Calculated properties

At the DFT-r2SCAN level, tetragonal Ge3MnRh4Sr2 (P-4m2) shows a maximum spin moment within an atomic sphere of 3.83 μ_B. At the DFT-r2SCAN level, CoTi6N3 (P21/m) shows a maximum spin moment within an atomic sphere of 0.96 μ_B. At the r²SCAN+U level, LiCrCl4 (Imma) shows a maximum spin moment within an atomic sphere of 2.74 μ_B and a min E(other magnetic orders) − min E(altermagnetic orders) of -14 meV per magnetic atom. According to r²SCAN+rVV10, CrTeSe4 (C2/m) has a maximum spin moment within an atomic sphere of 2.74 μ_B. At the DFT-r2SCAN level, tetragonal B2MnMo2 (P4/mbm) shows a maximum spin moment within an atomic sphere of 2.75 μ_B and a min E(other magnetic orders) − min E(altermagnetic orders) of -32 meV per magnetic atom. At the DFT-r2SCAN level, triclinic Al11Cr4 (P-1) shows a maximum spin moment within an atomic sphere of 2.54 μ_B. At the r²SCAN+U level, monoclinic CoLi3Ni2O6 (C2/m) shows a maximum spin moment within an atomic sphere of 0.99 μ_B. At the r²SCAN+U level, FeSiP3O11 (R-3c) shows a maximum spin moment within an atomic sphere of 4.11 μ_B and a min E(other magnetic orders) − min E(altermagnetic orders) of -1.1 meV per magnetic atom.